wurtzite zinc selenide (P6_3mc), (11-20) slab
functional: r2SCAN+rVV10
surface energy γ: 0.51 J/m^2
experiment: ZnSe (F-43m): surface energy = 0.6 J/m² ((110) face, fracture energy, fracture experiments)

orthorhombic Ba4GaSb (Pnma)
functional: DFT-r2SCAN
average QTAIM atomic volume of Ba: 34.9 Å3
average QTAIM atomic volume of Ga: 56.1 Å3
average QTAIM atomic volume of Sb: 58.8 Å3

orthorhombic chromium antimonate (Cmmm)
functional: r2SCAN+U
density-of-states mass of conduction electrons: 0.58 m_0
effective density of states in the conduction band at 300 K: 1.1e+19 cm⁻³
ΔE to next CB (same spin): 1.54 eV
hole effective mass m_p*: 3.4 m_0
DOS effective mass m*_DOS (holes): 4.8 m_0
effective density of states in the valence band at 300 K: 2.6e+20 cm⁻³

monoclinic ScInZnSe3 (P2_1/m), (001) slab, d_slab = 9.7 Å
functional: WC
remark: doubtful: it includes the strain energy of another functional's geometry
surface energy γ: 0.44 J/m^2

alpha-silicon nitride, Rh_Si, on the 6c site with fractional coordinates (0.08, 0.51, 0)
functional: r2SCAN with HSE06 band edges
PL band width W(300 K) for electron capture by the 0 state: 0.63 eV

Sn3GeSe4 (Pm), temperature: 900, bands: hse06, carriers: electrons, doping: 19
functional: r2SCAN's bands fitted to HSE06's (with spin-orbit coupling)
SOC-included HSE06 gap of the input bands: 0.91 eV

InBN2 (P-4m2), at 3 GPa
functional: DFT-PBEsol
softest optical mode frequency at q = 0 (negative if unstable): 244.8 cm-1

HfZrNiCu (Amm2)
functional: DFT-r2SCAN
net spin moment: 0.11 Bohr magnetons per atom

orthorhombic SrCuCrS3 (Cmcm), at 300 kelvin
functional: DFT-r2SCAN
median heat-carrier speed in the least thermally conductive direction: 2.0 km/s
median relaxation time τ of the heat carriers in the most thermally resistive direction: 7.5 ps

rhombohedral Sb4Se3 (R-3m), free carriers (electrons)
functional: r2SCAN + spin-orbit coupling
remark: The undoped crystal's own electrons and holes change the coefficient by 10 μV/K or more up to 10²⁰ per cm³ at 300 K, up to 10²⁰ at 600 K and up to 10²⁰ at 900 K, and the second set's often at heavier doping and lower temperature too. Those values, of which some even have their sign reversed, hang on the overlap, and on giving electrons and holes the same relaxation time. r2SCAN can close a real gap. HSE06 gives these bands no gap
S at carrier concentration 1e+20 cm⁻³ and T = 900 K: -22 μV/K
S at carrier concentration 1e+21 cm⁻³ and T = 900 K: -81 μV/K

NaLi2CuH4 (I-42m)
functional: DFT-r2SCAN
in-plane electron effective mass m*_ab: 0.59 m_0
m_e* along c: 0.43 m_0

orthorhombic Sr3P4 (Fdd2)
functional: r2SCAN+rVV10
density-of-states mass of conduction electrons: 1.0 m_0
effective density of states in the conduction band at 300 K: 2.5e+19 cm⁻³
energy separation to the next conduction band: 0.00 eV
hole effective mass m_p*: 1.9 m_0
DOS effective mass m*_DOS (holes): 3.9 m_0
effective density of states in the valence band at 300 K: 1.9e+20 cm⁻³

monoclinic AgCuCrF6 (C2/c), at 300 kelvin
functional: r2SCAN+U
lattice thermal conductivity: 1.2 W m-1 K-1
phonon thermal conductivity of the isotopically pure crystal: 1.2 W m-1 K-1
lattice thermal conductivity κ_L for 100 nm grains: 1.1 W m-1 K-1
thermal diffusivity α (lattice only): 0.48 mm²/s
heat capacity at constant volume (C_v): 2.58 MJ/(m³ K)
anharmonic linewidth/frequency (heat-capacity-weighted, %): 4.9

La2MgTiO6 (P21/c)
functional: DFT-r2SCAN
rms displacement of O along one axis at 0 K: 5.7 pm
rms displacement of O along one axis at 300 K: 8.2 pm
rms displacement of Mg along one axis at 0 K: 4.7 pm
rms displacement of Mg along one axis at 300 K: 6.5 pm
rms displacement of Ti along one axis at 0 K: 3.7 pm
rms displacement of Ti along one axis at 300 K: 6.0 pm

tetragonal Cr3FeRh4 (I4/mmm)
functional: DFT-r2SCAN
chromium 3d density of states at the Fermi energy per eV per chromium atom: 0.88
iron 3d density of states at the Fermi energy per eV per iron atom: 0.63
rhodium 4d density of states at the Fermi energy per eV per rhodium atom: 0.72

rhombohedral SrCaIn4O8 (R3m), at 300 kelvin
functional: DFT-r2SCAN
phonon frequency below which 50% of the heat is carried for a grain size of 100 nm: 61 cm-1
phonon frequency below which 90% of the heat is carried for a grain size of 100 nm: 176 cm-1

orthorhombic ZrPtSi (Pnma)
functional: r2SCAN + spin-orbit coupling
remark: The undoped crystal's own electrons and holes change the coefficient by 10 μV/K or more up to 10²¹ per cm³ at 300 K, up to 10²¹ at 600 K and up to 10²¹ at 900 K, and the second set's often at heavier doping and lower temperature too. Those values, of which some even have their sign reversed, hang on the overlap, and on giving electrons and holes the same relaxation time. HSE06 gives these bands no gap
intrinsic Seebeck coefficient along the c axis at 300 K: -40 μV/K
intrinsic Seebeck coefficient along the c axis at 600 K: -35 μV/K
intrinsic Seebeck coefficient along the c axis at 900 K: -45 μV/K

rhombohedral Ba2Mg3Zn (R-3m)
functional: DFT-r2SCAN
intraband plasma frequency: 3.42 eV
√⟨v_F²⟩: 3.57 ×10⁵ m/s
figure of merit ρ_0λ: 17.0 ×10⁻¹⁶ Ω m²
minimum plasma frequency: 3.33 eV
ħω_p (max): 3.58 eV
ρλ product along the best axis: 15.0 ×10⁻¹⁶ Ω m²

rhombohedral ZnSbO3 (R3)
functional: DFT-r2SCAN
B_0: 124 GPa

bcc Mo(110) on a cubic Cu3TaS4(110) substrate
functional: r2SCAN+rVV10
remark: this method failed a lab check: work of separation
work of separation per unit area: 2.39 J/m^2

tetragonal CrPd9Te2 (P4/mmm)
functional: DFT-r2SCAN
Cr spin moment magnitude (with SOC): 3.53 μ_B

IrNi (P4/mmm)
functional: optB86b-vdW
volume: 12.6 A^3/atom

orthorhombic Li2AlF5 (Cmcm)
functional: DFT-r2SCAN
main component V_zz of the EFG tensor at Li: -0.071 ×10²¹ V/m²
(V_xx − V_yy)/V_zz at the Li site: 0.24
absolute value of the nuclear quadrupole coupling constant of lithium: 0.069 MHz
highest nuclear quadrupole resonance frequency of lithium: 0.035 MHz
main component V_zz of the EFG tensor at Al: 1.52 ×10²¹ V/m²
(V_xx − V_yy)/V_zz at the Al site: 0.21

monoclinic Mn2Ta2O7 (C2/m)
functional: MVS
remark: not the ground state
maximum site-projected spin moment: 4.558 μ_B

Be5Au/AlGaSb2(110) contact
functional: r2SCAN with HSE06 band edges
remark: this method failed its lab check
Schottky barrier to the conduction band: 0.33 eV
Schottky barrier to the valence band: 0.52 eV

a-Hf0.8Zr0.2O2/GaN
functional: r2SCAN with hybrid band edges
remark: a learned potential made the glass
valence band discontinuity (barrier for holes): 1.138 eV

orthorhombic potassium trisulfide (Cmc2_1), (010) slab, terminated by S over 2 S
functional: r2SCAN+rVV10
calculated band gap at the surface: 1.04 eV

orthorhombic perovskite cesium calcium iodide, (001) slab, terminated by 2 I over I
functional: r2SCAN+rVV10
surface energy γ: 0.28 J/m^2

monoclinic K4ReN3 (C2/c)
functional: DFT-r2SCAN
distance to the convex hull: 22 meV/atom
atomization energy per atom: 3.55 eV atom⁻¹
density: 3.53 g/cc
E_form (SOC): -0.382 eV atom⁻¹

trigonal LaAlSi2 (P-3m1)
functional: DFT-r2SCAN
per cent change in a-axis length for a unit-cell volume change of 1 per cent: 0.32
relative change in cell parameter c (%) for a relative volume change of 1%: 0.36

orthorhombic BaAg2AuZn (Imm2)
functional: DFT-r2SCAN
main component V_zz of the EFG tensor at Ba: 3.09 ×10²¹ V/m²
(V_xx − V_yy)/V_zz at the Ba site: 0.31
absolute value of the nuclear quadrupole coupling constant of barium: 17.6 MHz
highest nuclear quadrupole resonance frequency of barium: 8.95 MHz
main component V_zz of the EFG tensor at Zn: -1.44 ×10²¹ V/m²
(V_xx − V_yy)/V_zz at the Zn site: 0.77

orthorhombic potassium peroxide (Cmce)
functional: DFT-r2SCAN
high-frequency edge of the phonon DOS: 841 cm-1
⟨ω_ph⟩: 235 cm-1
first-moment Debye temperature: 451 K
largest gap in the vibrational density of states (VDOS): 503 cm-1
zero-point energy (ZPE): 43.7 meV/atom
gravimetric heat capacity at constant volume (298 K): 0.796 J/(g K)